PBEsol+DMFT predicts that Ru2B3 (P6_3/mmc) has an electronic specific heat coefficient of 2.465 mJ/(mol K²).
PBEsol+DMFT predicts that Ni2B (I4/mcm) (at 6 GPa) has an electronic specific heat coefficient of 5.373 mJ/(mol K²).
PBEsol+DMFT gives CoRuZrSc (P4mm) an electronic specific heat coefficient of 4.480 mJ/(mol K²).
PBEsol+DMFT predicts that Pd3TiSc2 (Cmmm) has an electronic specific heat coefficient of 13.410 mJ/(mol K²).